DFT results

Calculations on CuAuAl2Se4 in I-4 with MACE-MPA-0 (machine-learned potential) yield a unit cell volume of 377.8 Å³ and a number of formula units Z of 2.

Calculations on Pt₂Pa in I4/mmm with r2SCAN meta-GGA yield a volume of the conventional unit cell (6 atoms) of 118.3 Å³ and a volume per atom of 19.72 Å³.

With optB88-vdW, we obtain for Cu₂MgSiS₂Te₂ in C2 a volume of the unit cell of 382.5 Å³ and a number of formula units Z of 2.

Calculations on WHfO₄ in I4₁md with DFT (PBEsol) yield a cell volume V (Z = 4) of 282.5 Å³.

With r2SCAN meta-GGA, we obtain for PbPt₂Ba in P6₃/mmc a unit cell volume (8 atoms) of 214.5 Å³.

With GFN1-xTB (tight binding), we obtain for Ti₈Si₂C₃N in Cm a unit cell volume of 341.9 Å³ and a number of formula units Z of 2.

Calculations on Ge5Si2C3 in Cm with DFT (PBEsol) yield a unit cell volume (Z = 2) of 278.0 Å³.

Calculations on CuRuNb₂ in Cmmm with r2SCAN+D3(BJ) yield a volume of the unit cell (Z = 2) of 120.8 Å³.

Calculations on Sb2S2Te in Cm with r2SCAN+D3(BJ) yield a conventional cell volume (10 atoms) of 267.6 Å³.

Calculations on Ca3TaO4 in P2/c with SevenNet-l3i5 (machine-learned potential) yield a volume of the conventional unit cell (Z = 2) of 207.4 Å³.

With DFT (PBE), we obtain for rhombohedral perovskite cesium trichlorogermanate a unit cell volume (hexagonal axes) of 505.8 Å³ and a number of atoms in the cell of 15.

Calculations on NaKCs₂OI₂ in Immm with r2SCAN+D3(BJ) yield a cell volume of 517.2 Å³, a number of formula units Z of 2 and a volume per atom of 36.95 Å³.

Calculations on C5H6N2O5 in P-1 with r2SCAN+D3(BJ) (remark: doubtful: the cell isn't fully relaxed) yield a cell volume V of 322.7 Å³ and a number of atoms in the cell of 36.

Calculations on Rh₃ScC in Pm3̄m with LDA+U yield a unit cell volume of 64.75 Å³, a number of atoms in the cell of 5 and a volume per atom of 12.95 Å³.

Calculations on Ba2GaSe in P21/m with DFT (PBEsol) yield a volume of the conventional unit cell (8 atoms) of 286.9 Å³ and a volume per atom of 35.87 Å³.

Calculations on V₃ZrO₉ in Cc with r2SCAN+U yield a volume of the conventional unit cell of 884.0 Å³ and a number of formula units Z of 4.

With DFT-LDA, we obtain for NiPdCoFe₃ in P4mm a unit cell volume (6 atoms) of 68.29 Å³ and a volume per atom of 11.38 Å³.

With rev-vdW-DF2, we obtain for InB₃N₄ in Pmm2 a volume of the conventional unit cell (Z = 1) of 85.43 Å³ and a volume per atom of 10.68 Å³.

With DFT (PBEsol), we obtain for AlGaScYN₄ in P2/m a cell volume (Z = 1) of 90.98 Å³.

Calculations on AuAg3 in Pmm2 with PET-OMAD-S (machine-learned potential) yield a volume of the conventional unit cell (Z = 1) of 66.77 Å³.

Calculations on Be₃Cd₂Se₄S in Cmc2₁ with r2SCAN+rVV10 yield a unit-cell volume of 814.0 Å³ and a number of atoms in the cell of 40.

With r2SCAN0, we obtain for GdCa₆NaF₁₆ in P6̄m2 a volume of the unit cell (Z = 1) of 288.2 Å³.

With r2SCAN+D3(BJ), we obtain for Ta₈Se₃S in I4mm a conventional cell volume of 440.5 Å³, a number of formula units Z of 2 and a volume per atom of 18.35 Å³.

Calculations on Hg2Pd3VS6 in P-3m1 with r2SCAN meta-GGA yield a cell volume of 227.0 Å³ and a number of formula units Z of 1.